DFT results

formula  space group  case  method  CBM depth below vacuum [eV]
(001) triclinic C12H8Cl2CoN4S2 surface  P-1  Cl termination above Cl, H and C, from the bulk band edges  r2SCAN+rVV10  3.44